Computed values

According to r2SCAN with HSE06 band edges, oxygen on the fluorine site in K$_{5}$Y$_{2}$Si$_{4}$O$_{13}$F (P2$_{1}$/m) (remark: further charges may be stable) has an acceptor ionization energy (−1/0) of 1.65 eV and an E$_{CBM}$ - E(−1/0) of 4.52 eV. At the HSE06 level, a carbon atom occupying a phosphorus lattice site in SrCaP$_{2}$ (P-62m) (site 4h at 1/3 2/3 0.31) shows an E(0/+1) - E$_{VBM}$ of 0.52 eV, a donor ionization energy (0/+1) of 0.61 eV, an acceptor ionization energy (−1/0) of 1.00 eV and an E$_{CBM}$ - E(−1/0) of 0.13 eV. At the r2SCAN with HSE06 band edges level, a fluorine atom occupying a sulfur lattice site in YAg$_{2}$GaS$_{4}$ (P1) (site 1a at 0.88 0.36 0.27) shows an E(−1/+1) - E$_{VBM}$ of 1.29 eV and an E$_{CBM}$ - E(−1/+1) of 0.47 eV. According to r2SCAN with HSE06 band edges, interstitial Ti in Ba2TiO4 (P21/c) has an E(0/+1) - E$_{VBM}$ of 4.75 eV, a donor ionization energy (0/+1) of 0.99 eV, an acceptor ionization energy (−1/0) of 4.95 eV, an E$_{CBM}$ - E(−1/0) of 0.78 eV, an E(−2/−1) - E$_{VBM}$ of 5.45 eV and an E$_{CBM}$ - E(−2/−1) of 0.29 eV. According to HSE06, a holmium atom occupying a zinc lattice site in ZnBeTe$_{2}$ (Pmn2$_{1}$) (remark: 4f levels left out) has an E(−1/+1) - E$_{VBM}$ of 2.03 eV, an E$_{CBM}$ - E(−1/+1) of 0.60 eV, an E(−2/−1) - E$_{VBM}$ of 2.56 eV and an E$_{CBM}$ - E(−2/−1) of 0.06 eV. According to HSE06, a phosphorus atom occupying an yttrium lattice site in cubic Y$_{2}$O$_{3}$ (site 24d at 0.28 0 0.25) (remark: further charges may be stable) has an E(0/+2) - E$_{VBM}$ of 3.78 eV and an E$_{CBM}$ - E(0/+2) of 1.88 eV. At the r2SCAN+rVV10 with HSE06 band edges level, cadmium on the germanium site in stannite Ag$_{2}$CdGeSe$_{4}$ shows an acceptor ionization energy (−1/0) of 0.41 eV, an E$_{CBM}$ - E(−1/0) of 0.47 eV, an E(−2/−1) - E$_{VBM}$ of 0.82 eV and an E$_{CBM}$ - E(−2/−1) of 0.06 eV. According to HSE06, a germanium atom occupying an arsenic lattice site in AuAsO$_{4}$ (C2/c) (remark: further charges may be stable) has an acceptor ionization energy (−1/0) of 1.12 eV and an E$_{CBM}$ - E(−1/0) of 2.59 eV. At the HSE06 level, silicon on the magnesium site in Ba$_{2}$MgSi$_{2}$O$_{7}$ (C2/c) shows an E(0/+2) - E$_{VBM}$ of 4.80 eV and an E$_{CBM}$ - E(0/+2) of 1.46 eV. According to r2SCAN, Ga on Cd's site next to interstitial H in zinc-blende CdTe (F-43m) has an E(0/+2) - E$_{VBM}$ of 0.30 eV. According to HSE06, Ni on Y's site in LaY7O12 (C2/c) (site 8f at 0.22 0.25 0.72) has an E(0/+2) - E$_{VBM}$ of 1.10 eV, an E$_{CBM}$ - E(0/+2) of 4.47 eV, an acceptor ionization energy (−1/0) of 1.35 eV, an E$_{CBM}$ - E(−1/0) of 4.22 eV, an E(−2/−1) - E$_{VBM}$ of 4.13 eV and an E$_{CBM}$ - E(−2/−1) of 1.44 eV. At the r2SCAN with HSE06 band edges level, an oxygen atom occupying a fluorine lattice site in CaSnF$_{6}$ (R-3) shows an E(+1/+2) - E$_{VBM}$ of 0.28 eV, an E$_{CBM}$ - E(+1/+2) of 7.87 eV, an E(0/+1) - E$_{VBM}$ of 1.99 eV, a donor ionization energy (0/+1) of 6.16 eV, an acceptor ionization energy (−1/0) of 5.00 eV and an E$_{CBM}$ - E(−1/0) of 3.15 eV. At the HSE06 level, an aluminum atom occupying a magnesium lattice site in CaMgSe$_{2}$ (R-3m) shows an E(0/+1) - E$_{VBM}$ of 2.53 eV, a donor ionization energy (0/+1) of 0.83 eV, an acceptor ionization energy (−1/0) of 2.74 eV and an E$_{CBM}$ - E(−1/0) of 0.62 eV. At the r2SCAN level, an aluminum atom occupying a germanium lattice site neighboring a gallium atom occupying a germanium lattice site in tetragonal GeO$_{2}$ shows an acceptor ionization energy (−1/0) of -0.03 eV and an E(−2/−1) - E$_{VBM}$ of 0.30 eV. According to r2SCAN with HSE06 band edges, a tantalum atom occupying a hafnium lattice site in orthorhombic-I HfO$_{2}$ has an E(0/+1) - E$_{VBM}$ of 4.66 eV, a donor ionization energy (0/+1) of 1.31 eV and an acceptor ionization energy (−1/0) of 5.05 eV. According to r2SCAN with HSE06 band edges, an oxygen-site vacancy in alpha-SrSiO$_{3}$ (site 8f at 0.22 0.41 0.38) (remark: further charges may be stable) has an E(+1/+2) - E$_{VBM}$ of 1.52 eV, an E$_{CBM}$ - E(+1/+2) of 4.90 eV, an E(0/+1) - E$_{VBM}$ of 2.94 eV and a donor ionization energy (0/+1) of 3.48 eV. According to r2SCAN with HSE06 band edges, a manganese atom occupying a zinc lattice site in AgZn$_{3}$InS$_{5}$ (P1) (site 1a at 0.5 0.94 0.79) has an E(0/+1) - E$_{VBM}$ of 0.35 eV and a donor ionization energy (0/+1) of 2.06 eV. According to HSE06, an aluminum atom occupying a magnesium lattice site in MgHg$_{2}$Se$_{3}$ (Imm2) has an E(0/+1) - E$_{VBM}$ of 0.97 eV and a donor ionization energy (0/+1) of 0.00 eV. According to HSE06, a nitrogen atom occupying an oxygen lattice site in KNd(SO$_{4}$)$_{2}$·H$_{2}$O (P2$_{1}$/c) (site 4e at 0.3 0.54 0.53) (remark: 4f levels left out) has an E(0/+1) - E$_{VBM}$ of 2.41 eV, a donor ionization energy (0/+1) of 5.12 eV, an acceptor ionization energy (−1/0) of 3.45 eV and an E$_{CBM}$ - E(−1/0) of 4.08 eV. According to DD-RSH-CAM, a fluorine atom occupying an oxygen lattice site in Ca$_{2}$TiSnSi$_{2}$O$_{10}$ (P-1) (site 2i at 0.27 0.39 0.6) (remark: further charges may be stable) has an E(0/+1) - E$_{VBM}$ of 4.86 eV and a donor ionization energy (0/+1) of 2.23 eV. According to HSE06, a selenium atom occupying an arsenic lattice site in wurtzite InAs (P6$_{3}$mc) has an E(0/+1) - E$_{VBM}$ of 0.47 eV and a donor ionization energy (0/+1) of 0.00 eV. At the r2SCAN level, Ag on Si's site in amorphous Hf2Si2O5N2 (mean over sites) (remark: the same calculation in HSE06 failed its lab check in oxides; a learned potential made the glass) shows an acceptor ionization energy (−1/0) of 0.80 eV, an E(−2/−1) - E$_{VBM}$ of 1.42 eV, an E(−3/−2) - E$_{VBM}$ of 1.58 eV, an E(−2/0) - E$_{VBM}$ of 1.11 eV and an E(−3/−1) - E$_{VBM}$ of 1.50 eV. At the HSE06 level, F on O's site in La2SiO5 (C2/c) (site 4e at 0 0.25 0.25) shows an E(0/+1) - E$_{VBM}$ of 5.13 eV and a donor ionization energy (0/+1) of 0.44 eV. According to PBE0, a niobium atom occupying a zirconium lattice site neighboring a strontium atom occupying a zirconium lattice site in monoclinic ZrO$_{2}$ (P2$_{1}$/c) (remark: the host may rearrange around Nb_Zr–Sr_Zr(+1)) has an E(−1/+1) - E$_{VBM}$ of 1.45 eV. According to HSE06, In vacancy in BaCu3InS4 (Ama2) has an E(−2/−1) - E$_{VBM}$ of 0.53 eV, an E$_{CBM}$ - E(−2/−1) of 1.50 eV, an E(−3/−2) - E$_{VBM}$ of 1.35 eV and an E$_{CBM}$ - E(−3/−2) of 0.67 eV. According to HSE06, a vanadium atom occupying a bismuth lattice site in SrBi$_{6}$O$_{4}$(PO$_{4}$)$_{4}$ (P-1) (site 2i at 0.33 0.13 0.51) has an E(+1/+2) - E$_{VBM}$ of 1.59 eV, an E$_{CBM}$ - E(+1/+2) of 3.34 eV, an E(0/+1) - E$_{VBM}$ of 2.08 eV, a donor ionization energy (0/+1) of 2.85 eV, an acceptor ionization energy (−1/0) of 3.49 eV and an E$_{CBM}$ - E(−1/0) of 1.44 eV. At the r2SCAN with HSE06 band edges level, a zinc self-interstitial in α-Zn$_{2}$V$_{2}$O$_{7}$ (remark: further charges may be stable) shows an E(+1/+2) - E$_{VBM}$ of 2.76 eV and an E$_{CBM}$ - E(+1/+2) of 1.28 eV. According to r2SCAN with HSE06 band edges, a fluorine atom occupying an oxygen lattice site in Ba$_{2}$BiTaO$_{6}$ (C2/m) (site 8j at 0.03 0.27 0.31) (remark: The perfect crystal gains by a distortion that a defect or a carrier set off in another calculation, so it is probably unstable at 0 K, and these numbers are for the undistorted form) has an E(0/+1) - E$_{VBM}$ of 2.83 eV. According to r2SCAN, an arsenic atom occupying a silicon lattice site neighboring a carbon atom occupying an oxygen lattice site in α-quartz SiO$_{2}$ (P3$_{2}$21) (remark: As_Si–C_O(+1) can rearrange into a lower defect; As_Si–C_O can rearrange into a lower defect; the host may rearrange around As_Si–C_O(+2)) has an E(+1/+2) - E$_{VBM}$ of 0.28 eV. At the HSE06 level, an arsenic-site vacancy in chalcopyrite MgGeAs$_{2}$ shows an E(0/+1) - E$_{VBM}$ of 0.44 eV, a donor ionization energy (0/+1) of 1.09 eV, an acceptor ionization energy (−1/0) of 0.62 eV and an E$_{CBM}$ - E(−1/0) of 0.91 eV. According to HSE06, interstitial H in wurtzite MgTe (P63mc) has an E(−1/+1) - E$_{VBM}$ of 1.61 eV and an E$_{CBM}$ - E(−1/+1) of 1.76 eV. At the r2SCAN+rVV10 with HSE06 band edges level, an arsenic atom occupying a sulfur lattice site in PtS$_{2}$ (R-3m) (remark: further charges may be stable) shows an acceptor ionization energy (−1/0) of 0.87 eV and an E$_{CBM}$ - E(−1/0) of 1.20 eV.